Calculated properties

barium strontium tungsten oxide Ba2SrWO6 (C2/m, no. 12), Ba-on-Sr antisite defect (Ba_Sr); r2SCAN with HSE06 band edges (remark: further charges may be stable); ZPL position for electron capture by a center of charge +1: 3.14 eV; relaxation energy for electron capture in charge state +1: 1.45 eV; mean energy of the phonons coupled to electron capture by a center of charge +1: 50 meV; classical ΔEb for nonradiative electron capture at charge +1: 0.49 eV; emission peak energy for radiative electron capture in charge state +1: 1.69 eV; full width at half maximum of the emission band at 300 K for electron capture at charge +1: 0.73 eV